First-principles data

compound; symmetry; functional; result; measured
AgIn₃P₂Se₂; P4̄m2, no. 115; r2SCAN+rVV10; "energy above hull (E_hull) 12 meV per atom; cohesive energy of the solid 3.37 eV per atom; theoretical density 5.26 g/cm³"; -
CuF2; Pbca; r2SCAN+U; "energy above hull (E_hull) 15 meV per atom; theoretical density 5.19 g/cm³"; CuF2 (P21/c): density 4.85 g/cm³
BaSnS₂; Pm, no. 6; r2SCAN+rVV10; "energy above hull (E_hull) 8 meV per atom; cohesive energy of the solid 4.48 eV per atom; theoretical density 4.77 g/cm³; energy of formation including the spin-orbit interaction -1.518 eV per atom"; BaSnS2 (monoclinic, P21/c): density 4.65 g/cm³ (calculated from X-ray cell)
LaCu₇O₁₂; Im3̄, no. 204; r²SCAN; "energy above hull (E_hull) 4 meV per atom; cohesive energy of the solid 4.30 eV per atom; theoretical density 6.65 g/cm³"; -
neltnerite (CaMn₆SiO₁₂); -; r2SCAN+U; "energy above hull (E_hull) 0.0 meV per atom; theoretical density 4.59 g/cm³"; density 4.65 g/cm³ (neltnerite, X-ray cell)
SrAgScSe₃; Pnma, no. 62; r²SCAN; "energy above hull (E_hull) 16 meV per atom; cohesive energy of the solid 4.35 eV per atom; theoretical density 5.43 g/cm³"; -
K₂NaAlBi₂; Ibam, no. 72; r2SCAN+rVV10; "energy above hull (E_hull) 0.0 meV per atom; cohesive energy of the solid 2.46 eV per atom; theoretical density 4.50 g/cm³; energy of formation including the spin-orbit interaction -0.472 eV per atom"; -
RbFe₂AuCl₈; P1̄, no. 2; r2SCAN+U+rVV10; "energy above hull (E_hull) 77 meV per atom; theoretical density 3.32 g/cm³; energy of formation including the spin-orbit interaction -1.078 eV per atom"; -
MnNb3(PO4)6; P1; r2SCAN+U; "energy above hull (E_hull) 0.0 meV per atom; theoretical density 3.14 g/cm³"; -
C₆H₁₈B₁₀O₂; P1̄, no. 2; r2SCAN+rVV10; "energy above hull (E_hull) 174 meV per atom; cohesive energy of the solid 4.63 eV per atom; theoretical density 1.26 g/cm³"; -
SrEu₂(PO₄)₂; R3̄m, no. 166; r²SCAN; "energy above hull (E_hull) 8 meV per atom; cohesive energy of the solid 5.86 eV per atom; theoretical density 5.83 g/cm³"; -
CuScSnS4; Imma; r²SCAN; "energy above hull (E_hull) 3 meV per atom; cohesive energy of the solid 4.36 eV per atom; theoretical density 4.14 g/cm³; energy of formation including the spin-orbit interaction -1.073 eV per atom"; -
C14H26N4; P-1; r2SCAN+rVV10; "energy above hull (E_hull) 160 meV per atom; cohesive energy of the solid 4.34 eV per atom; theoretical density 1.23 g/cm³"; -
Hg₂Sn₃S₈; C2/m, no. 12; r2SCAN+rVV10; "energy above hull (E_hull) 29 meV per atom; cohesive energy of the solid 3.21 eV per atom; theoretical density 5.60 g/cm³; energy of formation including the spin-orbit interaction -0.408 eV per atom"; -
Fr₂LiCrCl₆; P3̄m1, no. 164; r2SCAN+U+rVV10; "energy above hull (E_hull) 0.0 meV per atom; theoretical density 4.39 g/cm³; energy of formation including the spin-orbit interaction -1.966 eV per atom"; -
LaPuZn2As2O2; P4mm; r²SCAN; "energy above hull (E_hull) 5 meV per atom; cohesive energy of the solid 4.65 eV per atom; theoretical density 7.80 g/cm³; energy of formation including the spin-orbit interaction -1.954 eV per atom"; -
Ba₂NbN₃; C2/c, no. 15; r²SCAN; "energy above hull (E_hull) 0.0 meV per atom; cohesive energy of the solid 5.40 eV per atom; theoretical density 5.62 g/cm³"; -
Mg₁₄CoVO₁₆; Pmmm, no. 47; r2SCAN+U; "energy above hull (E_hull) 36 meV per atom; theoretical density 3.91 g/cm³"; -
Cs3NaPt2(CN)8·3H2O; C2/c; r2SCAN+rVV10; "energy above hull (E_hull) 98 meV per atom; cohesive energy of the solid 4.97 eV per atom; theoretical density 3.68 g/cm³; energy of formation including the spin-orbit interaction -0.501 eV per atom"; -
K₆Tl₃Cl₁₄; P3, no. 143; r2SCAN+rVV10; "energy above hull (E_hull) 49 meV per atom; cohesive energy of the solid 3.00 eV per atom; theoretical density 3.31 g/cm³; energy of formation including the spin-orbit interaction -1.647 eV per atom"; -
AgZnScF₆; P3̄1c, no. 163; r²SCAN; "energy above hull (E_hull) 49 meV per atom; cohesive energy of the solid 4.49 eV per atom; theoretical density 4.30 g/cm³"; -
ordered AgInSe₁.₅S₀.₅; C2, no. 5; r2SCAN+rVV10; "energy above hull (E_hull) 2 meV per atom; cohesive energy of the solid 3.36 eV per atom; theoretical density 5.61 g/cm³"; -
Tl₃Sc₂US₆; C2/m, no. 12; r²SCAN; "energy above hull (E_hull) 23 meV per atom; cohesive energy of the solid 4.63 eV per atom; theoretical density 6.34 g/cm³; energy of formation including the spin-orbit interaction -1.466 eV per atom"; -
SrZn₂(AsO₄)₂; P2₁/c, no. 14; r²SCAN; "energy above hull (E_hull) 0.0 meV per atom; cohesive energy of the solid 4.44 eV per atom; theoretical density 4.24 g/cm³"; -
RbPtO₂; Cmcm, no. 63; r²SCAN; "energy above hull (E_hull) 10 meV per atom; cohesive energy of the solid 4.08 eV per atom; theoretical density 5.93 g/cm³; energy of formation including the spin-orbit interaction -1.058 eV per atom"; -
RbGa2P5O16; Pc; r²SCAN; "energy above hull (E_hull) 0.0 meV per atom; cohesive energy of the solid 5.21 eV per atom; theoretical density 3.27 g/cm³"; -
Na₂LiAlH₆; R3̄, no. 148; r²SCAN; "energy above hull (E_hull) 0.0 meV per atom; cohesive energy of the solid 2.44 eV per atom; theoretical density 1.47 g/cm³"; Na2LiAlH6 (Fm-3m): density 1.405 g/cm³
AgMnPtO₆; C2/c, no. 15; r²SCAN; "energy above hull (E_hull) 125 meV per atom; cohesive energy of the solid 4.01 eV per atom; theoretical density 7.55 g/cm³; energy of formation including the spin-orbit interaction -0.821 eV per atom"; -
Ba₂NiTeO₆; R3̄m, no. 166; r2SCAN+U; "energy above hull (E_hull) 0.0 meV per atom; theoretical density 6.61 g/cm³; energy of formation including the spin-orbit interaction -2.196 eV per atom"; -
RbCu₂AuS₂; C2/m, no. 12; r2SCAN+rVV10; "energy above hull (E_hull) 39 meV per atom; cohesive energy of the solid 3.73 eV per atom; theoretical density 5.36 g/cm³; energy of formation including the spin-orbit interaction -0.549 eV per atom"; -
Cs₃CeSc₂S₆; C2/m, no. 12; r2SCAN+rVV10; "energy above hull (E_hull) 22 meV per atom; cohesive energy of the solid 4.83 eV per atom; theoretical density 4.14 g/cm³"; -
Ba2Co(SeO3)2Cl2; Pnnm; r2SCAN+U; "energy above hull (E_hull) 0.0 meV per atom; theoretical density 4.71 g/cm³"; -